* 4H-niobium diselenide [P6̄m2], Sn(Nb) defect (site 1 of 3), 1 in 16: r2SCAN+D3(BJ) unit-cell edge length a 3.484 Å, unit cell dimension c 25.44 Å, doped-site bond distance d_avg, averaged over the 6 nearest neighbours 2.721 Å, relative variation of the volume per atom 1.764 %